First-principles data

Q: What does WC give for BaCuSb (barium copper antimonide) (P6_3/mmc)?
A: The volume is 28.2 Å³/atom.

Q: What does DFT-LDA give for Ca2MgO3 (calcium magnesium oxide) (P-3m1)?
A: The volume is 11.7 Å³/atom.

Task: estimate the r2SCAN+rVV10 result for a random alloy of AlSb0.109P0.891 (F-43m).
Answer: volume 21.2 Å³/atom

Q: What does r2SCAN+U give for Mo7O56P16Ru (P-1)?
A: The volume is 12.9 Å³/atom.

Task: estimate the r²SCAN result for Mg2RhGa6 (P-3m1).
Answer: volume 17.1 Å³/atom

Q: What does PET-OMat-S+D3(BJ) (machine-learned potential) give for Zn5In2S8 (zinc indium sulfide) (I-4m2) (+1.6% uniaxial strain parallel to [110])?
A: The volume is 21.4 Å³/atom.

Task: estimate the r2SCAN+U+rVV10 result for Cu3PdCl8 (copper palladium chloride) (C2/m).
Answer: volume 21.9 Å³/atom

Task: estimate the EAM (force field) result for the Fe-Co-Ni compound Fe3CoNi12 (P4/mmm).
Answer: volume 11.1 Å³/atom